r2SCAN run on PrIr2Ge2 (space group P4/nmm) finished: constant-volume heat capacity at 50 K = 45.0 J/(mol K), constant-volume heat capacity at 100 K = 86.5 J/(mol K), constant-volume heat capacity at 200 K = 112.5 J/(mol K), constant-volume heat capacity at 298 K = 119.0 J/(mol K), constant-volume heat capacity at 600 K = 123.0 J/(mol K), constant-volume heat capacity at 1000 K = 124.0 J/(mol K)
r2SCAN run on tetragonal YbHCl (space group P4/nmm) finished: phonon entropy at 50 K = 11.1 J/(mol K), phonon entropy at 100 K = 31.2 J/(mol K), phonon entropy at 200 K = 60.9 J/(mol K), phonon entropy at 298 K = 80.7 J/(mol K), phonon entropy at 600 K = 122.4 J/(mol K), phonon entropy at 1000 K = 157.5 J/(mol K)
PBEsol+DMFT run on tetragonal YRh2Sn (space group I4/mmm), (100) face, 4.5 Å thin film finished: electronic specific heat coefficient Cel/T = 3.956 mJ/(mol K²)
r2SCAN run on Ti2GaC MAX phase finished: specific heat (300 K) = 0.458 J g⁻¹ K⁻¹, electronic heat capacity = 0.8 J/(mol K)
r2SCAN run on monoclinic Sc3ZrRu (space group C2/m) finished: energy above hull (E_hull) = 35 meV/atom, E_coh per atom = 5.09 eV per atom, DOS at the Fermi level = 0.69 per eV per atom, Sommerfeld parameter γ from the bare DOS at EF = 8.15 mJ/(mol K²), crystal density = 5.05 g/cm^3
r2SCAN run on Cu9In4 with Pd substituted for 11 of the 36 Cu atoms (remark: it fails the test of stability) finished: volumetric change from elements to compound = -9.36 %, heat of formation (ΔH_form) = -0.220 eV/atom, energy with respect to the most stable combination of other phases = 0.073 eV/atom
r2SCAN run on tetragonal CaPt2GeSi (space group P4/nmm) finished: energy above hull (E_hull) = 0.0 meV/atom, E_coh per atom = 5.33 eV per atom, DOS at the Fermi level = 0.42 per eV per atom, Sommerfeld parameter γ from the bare DOS at EF = 4.95 mJ/(mol K²), crystal density = 9.77 g/cm^3, spin-orbit-corrected formation energy per atom = -0.914 eV per atom
PBEsol+DMFT run on rhombohedral NiCuO6 (space group R-3) finished: electronic specific heat coefficient Cel/T = 18.720 mJ/(mol K²)
r2SCAN run on orthorhombic Sc4AsP3 (space group Cmmm) finished: energy above hull (E_hull) = 4 meV/atom, E_coh per atom = 5.31 eV per atom, DOS at the Fermi level = 0.11 per eV per atom, Sommerfeld parameter γ from the bare DOS at EF = 2.00 mJ/(mol K²), crystal density = 3.75 g/cm^3
r2SCAN run on La5Zn (space group C2/m) finished: energy above hull (E_hull) = 24 meV/atom, E_coh per atom = 3.63 eV per atom, DOS at the Fermi level = 1.18 per eV per atom, Sommerfeld parameter γ from the bare DOS at EF = 16.74 mJ/(mol K²), crystal density = 6.11 g/cm^3
r2SCAN run on orthorhombic CaScNi10 (space group Pmmm) finished: energy above hull (E_hull) = 8 meV/atom, E_coh per atom = 4.55 eV per atom, DOS at the Fermi level = 0.76 per eV per atom, Sommerfeld parameter γ from the bare DOS at EF = 21.5 mJ/(mol K²), crystal density = 7.19 g/cm^3
r2SCAN run on tetragonal Zr2Pd2In (space group P42/mnm) finished: energy above hull (E_hull) = 0.0 meV/atom, E_coh per atom = 5.12 eV per atom, DOS at the Fermi level = 0.58 per eV per atom, Sommerfeld parameter γ from the bare DOS at EF = 6.90 mJ/(mol K²), crystal density = 8.80 g/cm^3
PBEsol+DMFT run on orthorhombic Zr4TiAl3 (space group Fmmm) finished: electronic specific heat coefficient Cel/T = 28.296 mJ/(mol K²)
r2SCAN run on Pt8InAl2 (space group C2/m) finished: energy above hull (E_hull) = 81 meV/atom, E_coh per atom = 5.60 eV per atom, DOS at the Fermi level = 0.57 per eV per atom, Sommerfeld parameter γ from the bare DOS at EF = 14.9 mJ/(mol K²), crystal density = 16.95 g/cm^3, spin-orbit-corrected formation energy per atom = -0.562 eV per atom
r2SCAN, harmonic run on tetragonal Li13Cr3Mn2Si10HF10 (space group P4/mmm) finished: ratio of upper to lower edge energy of the lowest-energy phonon gap with the r2SCAN meta-GGA (taken as 1 if gapless) = 1.01, r2SCAN ZPE = 60.9 meV/atom, vibrational entropy S_vib at 298 K (r2SCAN) = 725 J/(mol K), harmonic vibrational heat capacity per unit volume at 298 K calculated with r2SCAN = 3.35 MJ/(m³·K)
r2SCAN+rVV10 run on monoclinic Cu2InGaTe2Se2 (space group C2) finished: phonon entropy at 50 K = 51.2 J/(mol K), phonon entropy at 100 K = 128.8 J/(mol K), phonon entropy at 200 K = 244.0 J/(mol K), phonon entropy at 298 K = 318.4 J/(mol K), phonon entropy at 600 K = 455.2 J/(mol K), phonon entropy at 1000 K = 556.8 J/(mol K)
r2SCAN run on hexagonal TaPtGa (space group P63/mmc) finished: energy above hull (E_hull) = 131 meV/atom, E_coh per atom = 6.05 eV per atom, DOS at the Fermi level = 0.62 per eV per atom, Sommerfeld parameter γ from the bare DOS at EF = 4.35 mJ/(mol K²), crystal density = 15.69 g/cm^3, spin-orbit-corrected formation energy per atom = -0.554 eV per atom
r2SCAN+rVV10 run on silicon magnesium lithium oxide glass (Si0.5Mg0.4Li0.1O1.45) (remark: a learned potential made the glass) finished: S_vib(300 K) = 1.80 k_B per atom, zero-point vibrational energy = 91.7 meV/atom
r2SCAN run on bulk PdAl finished: volumetric change from elements to compound = -6.68 %, heat of formation (ΔH_form) = -180.2 kJ/mol, energy with respect to the most stable combination of other phases = -19.4 kJ/mol, modulus of elasticity = 191 GPa, volume modulus of elasticity = 165 GPa, rigidity modulus = 73 GPa
PBEsol+DMFT run on TiSb3P (space group Pm), +3% uniaxial strain along [010] finished: electronic specific heat coefficient Cel/T = 10.730 mJ/(mol K²)
r2SCAN run on cubic HfPdZnAl (space group F-43m) finished: energy above hull (E_hull) = 79 meV/atom, E_coh per atom = 4.43 eV per atom, DOS at the Fermi level = 0.31 per eV per atom, Sommerfeld parameter γ from the bare DOS at EF = 2.88 mJ/(mol K²), crystal density = 9.73 g/cm^3, spin-orbit-corrected formation energy per atom = -0.546 eV per atom
r2SCAN run on Ca2LaPd9 (space group R-3m) finished: energy above hull (E_hull) = 0.0 meV/atom, E_coh per atom = 4.42 eV per atom, DOS at the Fermi level = 0.59 per eV per atom, Sommerfeld parameter γ from the bare DOS at EF = 16.6 mJ/(mol K²), crystal density = 8.78 g/cm^3
r2SCAN run on tetragonal Sc2Mg2Rh (space group I4/mmm) finished: energy above hull (E_hull) = 4 meV/atom, E_coh per atom = 3.83 eV per atom, DOS at the Fermi level = 0.54 per eV per atom, Sommerfeld parameter γ from the bare DOS at EF = 6.40 mJ/(mol K²), crystal density = 3.90 g/cm^3
r2SCAN run on Ni2GaAl (space group P4/mmm) finished: energy above hull (E_hull) = 17 meV/atom, E_coh per atom = 4.46 eV per atom, DOS at the Fermi level = 0.40 per eV per atom, Sommerfeld parameter γ from the bare DOS at EF = 3.76 mJ/(mol K²), crystal density = 7.52 g/cm^3
r2SCAN run on Ca2MnSi2 (space group C2/m) finished: energy above hull (E_hull) = 50 meV/atom, E_coh per atom = 3.85 eV per atom, DOS at the Fermi level = 0.29 per eV per atom, Sommerfeld parameter γ from the bare DOS at EF = 3.40 mJ/(mol K²), crystal density = 2.94 g/cm^3
PBEsol+DMFT run on fluorite-type CoSi2 (space group Fm-3m), -1% equibiaxial strain in (111) finished: electronic specific heat coefficient Cel/T = 2.556 mJ/(mol K²) [measured: unstrained CoSi2 (Fm-3m): Sommerfeld coefficient = 3.69 mJ/(mol K²) (low-temperature specific heat)]
r2SCAN run on orthorhombic Pd6Ag5Bi (space group Cmmm) finished: energy above hull (E_hull) = 13 meV/atom, E_coh per atom = 3.56 eV per atom, DOS at the Fermi level = 0.30 per eV per atom, Sommerfeld parameter γ from the bare DOS at EF = 8.6 mJ/(mol K²), crystal density = 11.54 g/cm^3, spin-orbit-corrected formation energy per atom = -0.107 eV per atom
PBEsol+DMFT run on tetragonal Fe2CuAl3 (space group P4/mmm), (110) face, 6.1 Å thin film finished: electronic specific heat coefficient Cel/T = 72.36 mJ/(mol K²)
r2SCAN+rVV10 run on indium tin zinc zirconium oxide glass (In0.32Sn0.28Zn0.2Zr0.2O1.64) (remark: a learned potential made the glass) finished: S_vib(300 K) = 2.53 k_B per atom, zero-point vibrational energy = 63.9 meV/atom
r2SCAN run on orthorhombic Sr2Au5Al3 (space group Ibam) finished: energy above hull (E_hull) = 48 meV/atom, E_coh per atom = 3.82 eV per atom, DOS at the Fermi level = 0.39 per eV per atom, Sommerfeld parameter γ from the bare DOS at EF = 9.1 mJ/(mol K²), crystal density = 9.55 g/cm^3, spin-orbit-corrected formation energy per atom = -0.690 eV per atom
r2SCAN run on tetragonal Pd9AuSn2 (space group P4/mmm) finished: energy above hull (E_hull) = 24 meV/atom, E_coh per atom = 4.25 eV per atom, DOS at the Fermi level = 0.73 per eV per atom, Sommerfeld parameter γ from the bare DOS at EF = 20.5 mJ/(mol K²), crystal density = 12.14 g/cm^3, spin-orbit-corrected formation energy per atom = -0.342 eV per atom
r2SCAN run on hexagonal LaCu2 (space group P6/mmm) finished: heat capacity at constant pressure (T = 300 K) = 75.3 J/(mol K), specific heat (300 K) = 0.283 J g⁻¹ K⁻¹, electronic heat capacity = 1.2 J/(mol K)